Calculated properties

compound	space group	functional	remark	result
Sr3CaHf4O12	Pm, monoclinic	DFT (r2SCAN)	signs depend on the cell's orientation	piezoelectric stress coefficient (e31) -0.14 C/m²; piezoelectric stress coefficient (e32) 0.25 C/m²; piezoelectric stress coefficient (e33) -0.14 C/m²; piezoelectric stress coefficient (e35) -0.16 C/m²
BaW2TeO9	P21	DFT (r2SCAN)	signs depend on the cell's orientation	piezoelectric stress coefficient (e14) 0.40 C/m²; piezoelectric stress coefficient (e16) 0.45 C/m²; piezoelectric stress coefficient (e21) 0.35 C/m²; piezoelectric stress coefficient (e22) 0.76 C/m²; piezoelectric stress coefficient (e23) 0.16 C/m²; piezoelectric stress coefficient (e25) 0.20 C/m²
V5W3O20	P1	r²SCAN+U and HSE06	signs depend on the cell's orientation	piezoelectric stress coefficient (e21) 0.18 C/m²; piezoelectric stress coefficient (e22) -0.84 C/m²; piezoelectric stress coefficient (e23) -0.68 C/m²; piezoelectric stress coefficient (e24) 0.33 C/m²; piezoelectric stress coefficient (e25) 0.01 C/m²; piezoelectric stress coefficient (e26) -0.20 C/m²
Bi2TiO5	Cmc21, orthorhombic	DFT (r2SCAN)	signs depend on the cell's orientation	piezoelectric stress coefficient (e15) -0.24 C/m²; piezoelectric stress coefficient (e24) 0.79 C/m²; piezoelectric stress coefficient (e31) 1.40 C/m²; piezoelectric stress coefficient (e32) 1.55 C/m²; piezoelectric stress coefficient (e33) 2.12 C/m²
AuIn5Te8	C2, monoclinic	r²SCAN+rVV10 and r²SCAN	signs depend on the cell's orientation	piezoelectric stress coefficient (e14) -0.04 C/m²; piezoelectric stress coefficient (e16) -0.15 C/m²; piezoelectric stress coefficient (e21) -0.18 C/m²; piezoelectric stress coefficient (e22) 0.03 C/m²; piezoelectric stress coefficient (e23) 0.18 C/m²; piezoelectric stress coefficient (e25) -0.02 C/m²
Mn3TeO8	P1	r²SCAN+U and HSE06	signs depend on the cell's orientation	piezoelectric stress coefficient (e11) 0.10 C/m²; piezoelectric stress coefficient (e12) 0.10 C/m²; piezoelectric stress coefficient (e13) 0.07 C/m²; piezoelectric stress coefficient (e14) -0.04 C/m²; piezoelectric stress coefficient (e15) 0.11 C/m²; piezoelectric stress coefficient (e16) 0.10 C/m²
CsCrP2S7	C2, monoclinic	r²SCAN and HSE06	signs depend on the cell's orientation	piezoelectric stress coefficient (e34) -0.04 C/m²; piezoelectric stress coefficient (e36) 0.09 C/m²
Bi2MnInO6	P1, triclinic	r²SCAN+U and HSE06	signs depend on the cell's orientation	piezoelectric stress coefficient (e31) 0.49 C/m²; piezoelectric stress coefficient (e32) 0.22 C/m²; piezoelectric stress coefficient (e33) 2.05 C/m²; piezoelectric stress coefficient (e34) 0.09 C/m²; piezoelectric stress coefficient (e35) -0.35 C/m²; piezoelectric stress coefficient (e36) -0.18 C/m²
AgFe2GaTe4	I-42m, tetragonal	r²SCAN+rVV10 and PBEsol+U	signs depend on the cell's orientation	piezoelectric stress coefficient (e14) 0.10 C/m²; piezoelectric stress coefficient (e36) 0.18 C/m²
MnInO3	P63cm	r²SCAN+U and HSE06	signs depend on the cell's orientation	piezoelectric stress coefficient (e15) 0.14 C/m²; piezoelectric stress coefficient (e31) 0.13 C/m²; piezoelectric stress coefficient (e33) -0.57 C/m²
Ba2YScO5	Cmc21	DFT (r2SCAN)	signs depend on the cell's orientation	piezoelectric stress coefficient (e15) 0.27 C/m²; piezoelectric stress coefficient (e24) 0.15 C/m²; piezoelectric stress coefficient (e31) 0.35 C/m²; piezoelectric stress coefficient (e32) 0.20 C/m²; piezoelectric stress coefficient (e33) 0.95 C/m²
LuCuS2	P3m1, trigonal	DFT (r2SCAN)	signs depend on the cell's orientation	piezoelectric stress coefficient (e15) -0.23 C/m²; piezoelectric stress coefficient (e22) 0.30 C/m²; piezoelectric stress coefficient (e31) -0.10 C/m²; piezoelectric stress coefficient (e33) -0.10 C/m²
Sr2ZnSnO5	Cmc21, orthorhombic	DFT (r2SCAN)	signs depend on the cell's orientation	piezoelectric stress coefficient (e15) 0.03 C/m²; piezoelectric stress coefficient (e24) -0.08 C/m²; piezoelectric stress coefficient (e31) 0.60 C/m²; piezoelectric stress coefficient (e32) 0.86 C/m²; piezoelectric stress coefficient (e33) 1.68 C/m²
PbSnTe2	R3m, rhombohedral	r²SCAN+rVV10 and r²SCAN	signs depend on the cell's orientation	piezoelectric stress coefficient (e15) -0.68 C/m²; piezoelectric stress coefficient (e22) 0.50 C/m²; piezoelectric stress coefficient (e31) -0.65 C/m²; piezoelectric stress coefficient (e33) -2.77 C/m²